DFT results

a learned potential, quasi-harmonic to first order, on a structure that the potential relaxed and DFT didn't predicts that Li3FeO4 [Cmmm] has a direction-averaged linear CTE at 300 K (MLIP) of 20.3 ×10⁻⁶ K⁻¹, a MLIP-predicted mode-averaged Gruneisen parameter at T = 300 K of 1.67, a thermal pressure coefficient at 300 K from a machine-learning potential of 6.31 MPa/K, a linear thermal expansion coefficient along the a axis at 300 K from a machine-learning potential of 29.0 ×10⁻⁶ K⁻¹, a coefficient of thermal expansion in the b direction at 300 K calculated with a machine learning interatomic potential of 16.6 ×10⁻⁶ K⁻¹ and a linear thermal expansion coefficient αc at 300 K calculated with a machine learning interatomic potential of 15.3 ×10⁻⁶ K⁻¹.
PET-OMat, quasi-harmonic to first order (on a structure that the potential relaxed and DFT didn't) gives chromium(III) arsenate [Cmmm, No. 65] a direction-averaged linear CTE at 300 K (MLIP) of 6.6 ×10⁻⁶ K⁻¹, an average coefficient of linear thermal expansion between 300 and 1000 K from a machine-learned interatomic potential of 8.5 ×10⁻⁶ K⁻¹, a MLIP-predicted mode-averaged Gruneisen parameter at T = 300 K of 1.24, a linear thermal expansion coefficient along the a axis at 300 K from a machine-learning potential of 11.8 ×10⁻⁶ K⁻¹, a coefficient of thermal expansion in the b direction at 300 K calculated with a machine learning interatomic potential of 3.7 ×10⁻⁶ K⁻¹ and a linear thermal expansion coefficient αc at 300 K calculated with a machine learning interatomic potential of 4.3 ×10⁻⁶ K⁻¹.